{"compound": "Sn2CuCa", "space_group": "Immm, no. 71", "method": "DFT (r2SCAN)", "bare conduction-electron plasma energy Ep [eV]": 3.81, "minimum unscreened ħω_p over polarizations [eV]": 3.10, "lowest plasmon energy ħω_pl [eV]": 12.91, "plasmonic quality factor −ε1/ε2 at 633 nm": 0.15, "αs (opaque sample) [%]": 39, "luminous transmittance of a 10 nm thick film [%]": 25}
{"compound": "CuSc6P2", "space_group": "P-62m, no. 189", "method": "DFT (r2SCAN)", "volume-specific absorption cross-section σ_abs/V of a small sphere in H₂O (400–700 nm) [μm²/μm³]": 19, "volume-specific absorption cross-section σ_abs/V of a small sphere in H₂O (700–1350 nm) [μm²/μm³]": 5.8}
{"compound": "Cu6Ba2As3", "space_group": "P-62m, no. 189", "method": "DFT (r2SCAN)", "Ba 5d projected DOS at the Fermi level (states/eV per Ba atom)": 0.22, "Cu 3d projected DOS at the Fermi level (states/eV per Cu atom)": 0.046, "As 4s projected DOS at the Fermi level (states/eV per As atom)": 0.003, "As 4p projected DOS at the Fermi level (states/eV per As atom)": 0.12}
{"compound": "GaNi2La2", "space_group": "P4/mbm, no. 127", "method": "DFT (r2SCAN)", "calculated energy band gap [eV]": 0.0}
{"compound": "AlInGe2", "space_group": "P4/mmm, no. 123", "system": "fixed InAlSn2 cell", "method": "hybrid DFT (HSE06)", "remark": "doubtful: it relaxed to a cell whose proportions differ from the given one's by over 8%", "N(E) within ~0.2 eV of EF [states/eV per atom]": 0.388, "Fermi velocity averaged over the Fermi surface [10⁵ m/s]": 8.091}
{"compound": "CsPb3Cl7", "space_group": "C2/m", "method": "r²SCAN+rVV10", "m*h,b [m_0]": 1.1, "hole band mass in a direction inclined at 5° to [001] [m_0]": 2.3, "hole effective mass at 5° from the normal to the bc plane [m_0]": 3.1}
{"compound": "orthorhombic ScAlN2(110)/fcc Pt(110) interface", "method": "r²SCAN+rVV10", "remark": "this method missed its lab check", "normal component of the film's electronic dielectric tensor": 5.37}
{"compound": "TcH2Br6", "space_group": "C2/c, no. 15", "method": "hybrid DFT (HSE06)", "calculated min. direct gap [eV]": 2.41}
{"compound": "AgYBaSe3", "space_group": "Cmcm, no. 63", "method": "r²SCAN+rVV10", "shear modulus [GPa]": 27, "Young's modulus E [GPa]": 69}
{"compound": "In4LaBa3", "space_group": "P4/mmm, no. 123", "method": "DFT (r2SCAN)", "per-atom electron population of the occupied Ba(5p) states": 5.9, "band center ε_5p − EF of occupied Ba states [eV]": -14.11, "per-atom electron population of the occupied La(5d) states": 2.2, "band center ε_5d − EF of occupied La states [eV]": -1.85, "per-atom electron population of the occupied La(4f) states": 0.1, "band center ε_4f − EF of occupied La states [eV]": -0.96}
{"compound": "Ni2IrTa", "space_group": "P4/mmm, no. 123", "system": "fixed TaCoNi2 cell", "method": "DFT (r2SCAN)", "net spin moment [Bohr magnetons per atom]": 0.0}
{"compound": "cubic Fe4N(100)/hexagonal Pr(0001) interface", "method": "r²SCAN+rVV10", "ideal work of separation [J m⁻²]": 2.94, "shortest nearest-neighbor distance across the interface [Å]": 2.81, "contact potential difference Φ(film) − Φ(substrate) [eV]": 0.84}
{"compound": "TaGa2Al", "space_group": "I-4m2", "method": "DFT (r2SCAN)", "volume-specific absorption cross-section σ_abs/V of a small sphere in H₂O (400–700 nm) [μm²/μm³]": 5.1, "volume-specific absorption cross-section σ_abs/V of a small sphere in H₂O (700–1350 nm) [μm²/μm³]": 1.9}
{"compound": "Y2Rh3Cu", "space_group": "R-3m", "method": "DFT (r2SCAN)", "calculated energy band gap [eV]": 0.0}
{"compound": "Mn4O7F", "space_group": "Cc, no. 9", "method": "r²SCAN+U", "formation energy relative to the convex hull [meV atom⁻¹]": 51, "theoretical density [g/cc]": 5.09}
{"compound": "C7H7ClCoN2O4", "space_group": "C2/c, no. 15", "method": "r²SCAN+rVV10", "per-atom electron population of the occupied N(2p) states": 2.7, "VBM-referenced center of mass of the occupied N 2p partial DOS [eV]": -6.93, "per-atom electron population of the occupied H(1s) states": 0.6, "VBM-referenced center of mass of the occupied H 1s partial DOS [eV]": -7.46, "per-atom electron population of the occupied Cl(3p) states": 5.7, "VBM-referenced center of mass of the occupied Cl 3p partial DOS [eV]": -2.37}
{"compound": "Pd2Ca2P", "space_group": "C2/c, no. 15", "method": "DFT (r2SCAN)", "Fermi-level density of states [per eV per atom]": 0.25}
{"compound": "Ir4Ce5", "space_group": "Pnma, no. 62", "method": "DFT (r2SCAN)", "magnetization [T]": 0.19, "Fermi-level spin polarization [%]": 49}
{"compound": "Ag2InSiTe4", "space_group": "Fmm2", "method": "r²SCAN+rVV10", "average net Bader charge per Ag atom [e]": 0.14, "average net Bader charge per In atom [e]": 0.68, "average net Bader charge per Si atom [e]": 0.80, "average net Bader charge per Te atom [e]": -0.44}
{"compound": "In4PtNiSr2", "space_group": "Amm2, no. 38", "method": "DFT (r2SCAN)", "bare conduction-electron plasma energy Ep [eV]": 3.89, "minimum unscreened ħω_p over polarizations [eV]": 3.28, "lowest plasmon energy ħω_pl [eV]": 11.31, "plasmonic quality factor −ε1/ε2 at 633 nm": 0.04, "αs (opaque sample) [%]": 41, "luminous transmittance of a 10 nm thick film [%]": 28}
{"compound": "IrNi2Cr (112)", "space_group": "I-4m2, no. 119", "system": "IrNi2Cr termination above IrNi2Cr", "method": "DFT (r2SCAN)", "E_surf [J m⁻²]": 2.3}
{"compound": "NbTaS4", "space_group": "P-6m2, no. 187", "method": "r²SCAN+rVV10", "remark": "the magnetic order is undecided", "highest magnetic moment on any atom [μB]": 0.44, "magnetization [T]": 0.15, "absolute value of the spin polarization at EF [%]": 58, "energy gain of the FM state over the most stable alternative spin configuration [meV per magnetic atom]": 2}
{"compound": "gallium tantalate (GaTaO4)", "space_group": "C2/m, no. 12", "method": "DFT (r2SCAN)", "direction-averaged optical dielectric constant": 3.948, "orientationally averaged refractive index in the long-wavelength limit": 1.987}
{"compound": "Ga3SrBa3", "space_group": "P63/mmc, no. 194", "method": "DFT (r2SCAN)", "per-atom electron population of the occupied Ba(5p) states": 5.9, "band center ε_5p − EF of occupied Ba states [eV]": -14.11, "per-atom electron population of the occupied Ga(4s) states": 1.4, "band center ε_4s − EF of occupied Ga states [eV]": -5.71, "per-atom electron population of the occupied Ga(4p) states": 3.0, "band center ε_4p − EF of occupied Ga states [eV]": -1.39}